DFT results

| Compound | Space group | Theory | Magnetic transition temperature (MFA) [K] | θ_CW [K] |
|---|---|---|---|---|
| monoclinic BaMn(SO4)2 | #12 | r2SCAN+U | 6.5 | -7.4 |
| orthorhombic RaGdAgSe3 | #63 | r2SCAN+rVV10 | 2.5 | -3.9 |